DFT results

Be₂C (Fm3̄m, #225) | RPA on RPBE's orbitals, for r2SCAN's lowest face | surface energy in the random phase approximation: 1.61 J m-2